Calculated properties

| Compound | Symmetry | Theory | Imaginary dielectric function ε<sub>2</sub> (interband only) at 0.5 eV | Imaginary dielectric function ε<sub>2</sub> (interband only) at 0.75 eV | Imaginary dielectric function ε<sub>2</sub> (interband only) at 1 eV | Imaginary dielectric function ε<sub>2</sub> (interband only) at 1.25 eV | Imaginary dielectric function ε<sub>2</sub> (interband only) at 1.5 eV | Imaginary dielectric function ε<sub>2</sub> (interband only) at 2 eV |
|---|---|---|---|---|---|---|---|---|
| orthorhombic Sr<sub>2</sub>Ni<sub>5</sub>Ge<sub>4</sub> | Fmmm | r2SCAN meta-GGA | 77 | 38 | 22 | 13 | 11 | 13 |